1. Ca4Mn3O3(BO3)3(CO3) [P6_3, No. 173]: r2SCAN+U and HSE06 maximum TSM electromechanical coupling k² 0.1 %, largest effective e31 of a substrate-clamped film 0.14 C m⁻², energy-harvesting figure of merit FOM_max 0.21 GPa
2. LiGa(SeO3)2 [I-42d]: r²SCAN maximum TSM electromechanical coupling k² 3.2 %, largest effective e31 of a substrate-clamped film 0.25 C m⁻², energy-harvesting figure of merit FOM_max 1.0 GPa